Calculated properties

| crystal | space group | functional | remark | result |
|---|---|---|---|---|
| tetragonal CuNiCaSi2 | I-4m2 | HSE12s | - | cell volume 157.0 Å³; number of formula units Z 2; volume per atom 15.70 Å³ |
| wurtzite magnesium selenide | P63mc | PBE | - | unit cell volume (Z = 2) 107.7 Å³ |
| trigonal Mg2BaPAs | P3m1 | PBEsol | - | unit-cell volume 127.2 Å³; number of formula units Z 1 |
| orthorhombic CdAlZn6Ca8 | Cmmm | PBEsol | - | unit cell volume 769.0 Å³; number of atoms in the cell 32 |
| cubic Ni4TiHf | F-43m | r2SCAN | - | conventional cell volume (24 atoms) 308.6 Å³; volume per atom 12.86 Å³ |
| WTa3Se8 | P-6m2 | vdW-DF2 | - | volume of the unit cell (12 atoms) 297.1 Å³; volume per atom 24.76 Å³ |
| tetragonal PtK2I4 | P4/mmm | r2SCAN | - | cell volume 298.3 Å³; number of atoms in the cell 7; volume per atom 42.62 Å³ |
| hexagonal AuPdSr2As2 | P-6m2 | r2SCAN | - | cell volume V (Z = 1) 145.6 Å³; volume per atom 24.26 Å³ |
| tetragonal AlRuCe2O6 | P4/mmm | PET-OMat-S (machine-learned potential) | - | volume of the unit cell (10 atoms) 115.8 Å³; volume per atom 11.58 Å³ |
| orthorhombic Ga5Zr3 | Cmcm | revTPSS | - | conventional cell volume (Z = 4) 556.8 Å³ |
| cinnabar-type mercury telluride | - | PET-OMAD-S (machine-learned potential) | - | cell volume V 179.2 Å³; number of atoms in the cell 6; volume per atom 29.87 Å³ |
| CuPdNiGa | F-43m | PW91 | - | unit cell volume 210.1 Å³; number of atoms in the cell 16 |
| tetragonal In2GeS | I-42d | r²SCAN+rVV10 | - | cell volume V 438.4 Å³; number of formula units Z 4; volume per atom 27.40 Å³ |
| orthorhombic Pt6Pd5Zr | Immm | r2SCAN | - | volume of the unit cell 371.3 Å³; number of formula units Z 2; volume per atom 15.47 Å³ |
| rhombohedral dimolybdenum nitride (Mo2N) | R-3m | PBEsol | - | cell volume (hexagonal axes, Z = 3) 105.7 Å³ |
| monoclinic Ni2CsB2 | P21/c | r2SCAN | - | volume of the unit cell (Z = 2) 184.2 Å³ |
| Mg2CdTe3 | Cc | SevenNet-0 (machine-learned potential) | - | unit cell volume 841.0 Å³; number of formula units Z 4 |
| trigonal Sn2PtFe | P-3m1 | PBE | - | cell volume V (Z = 1) 79.32 Å³ |
| trigonal AlSeCl | P3m1 | HSE06+D3 | - | cell volume V (Z = 1) 80.01 Å³; volume per atom 26.67 Å³ |
| NbO2I | Pnma | r²SCAN+rVV10 | - | cell volume 308.8 Å³; number of atoms in the cell 16 |
| AlAsO4 | I-4 | TPSS | - | volume of the unit cell 206.0 Å³; number of atoms in the cell 12 |
| monoclinic Hf4LuYC3N3 | P2/m | PBEsol | - | unit cell volume 150.1 Å³; number of atoms in the cell 12 |
| rhombohedral Rh4ZrMg3 | R-3m | r2SCAN | - | unit cell volume (hexagonal axes, 24 atoms) 371.2 Å³ |
| tetragonal ZrBa2Te4 | I4/mmm | MACE-MPA-0 (machine-learned potential) | - | unit cell volume (14 atoms) 546.0 Å³ |
| orthorhombic Pt6NiFe5 | Immm | r2SCAN | not the ground state | volume of the conventional unit cell (Z = 2) 331.3 Å³; volume per atom 13.80 Å³ |
| rhombohedral Cu4MgS5 | R3m | MACE-MPA-0 (machine-learned potential) | - | unit-cell volume (hexagonal axes) 569.3 Å³; number of atoms in the cell 30 |
| trigonal Zr2Sn2S7Se | P3m1 | r²SCAN+rVV10 | - | unit cell volume (12 atoms) 278.9 Å³ |
| monoclinic SnHfMg4O8 | P2/m | SevenNet-l3i5 (machine-learned potential) | - | cell volume V (14 atoms) 161.8 Å³; volume per atom 11.56 Å³ |
| ReO3-type tungsten trioxide | - | PBE | - | unit cell volume 56.07 Å³; number of formula units Z 1 |
| chalcostibite CuSbS2 | Pnma | HSEsol | - | volume of the conventional unit cell (Z = 4) 337.8 Å³; volume per atom 21.11 Å³ |
| vacancy-ordered double perovskite cesium platinum iodide | - | PBEsol | - | conventional cell volume (Z = 4) 1439 Å³ |
| monoclinic BiZnMg | C2/m | r²SCAN+rVV10 | - | cell volume V (12 atoms) 298.1 Å³; volume per atom 24.84 Å³ |